a-InGaZnO (atomic ratio In:Ga:Zn:O = 14.3:14.3:14.3:57.1), vacancy on the Zn site (V_{Zn}), averaged over sites, EF = E_VBM, μ_Zn from hcp Zn by r2SCAN (remark: the same calculation in HSE06 failed its lab check; a learned potential made the glass) => formation energy for q = 0 4.96 eV, formation energy for q = -1 5.63 eV, formation energy for q = -2 6.20 eV
a-GaO (atomic ratio Ga:O = 40:60), Ti interstitial (Ti_{i}), average over sites, Fermi level at the valence band maximum, chemical potential of Ti set to ω-phase titanium by r2SCAN (remark: the same calculation in HSE06 failed its lab check; a learned potential made the glass; only 1 of 6 sites gave a value) => formation energy for q = 0 -0.44 eV
a-NaSiO (atomic ratio Na:Si:O = 22.2:22.2:55.6), vanadium dopant on a Si site, average over sites, Fermi level at the valence band maximum, μ_V from bcc V and μ_Si from elemental Si by r2SCAN (remark: the same calculation in HSE06 failed its lab check; a learned potential made the glass) => formation energy for q = +1 0.40 eV, formation energy for q = 0 1.55 eV, formation energy for q = -1 4.59 eV, formation energy for q = -2 8.93 eV